Compound  Space group  System  Functional  Remark  Result
SrMgCdBr6  P-31c  -  r2SCAN+rVV10  -  cell volume per atom 30.6 Å³ per atom
Ba2CaAl  P4/mmm  on the lattice of Sr2CaAl  HISS+SOC  -  computed energy band gap 0.00 eV
crystalline Re3Zn on amorphous Al2O3  -  -  r2SCAN with HSE06 band edges  a learned potential made the glass; doubtful  hole Schottky barrier 3.825 eV
tetragonal Zn₁₂Tm  I4/mmm  -  DFT (r2SCAN)  -  unscreened free-carrier plasma energy ħω_p 5.96 eV; minimum Drude plasma frequency over polarization directions 5.20 eV; lowest bulk plasmon energy 12.40 eV; solar absorptance at zero transmittance 31 %; daylight transmission at 10 nm thickness 10 %; hyperbolic window width 0.00 eV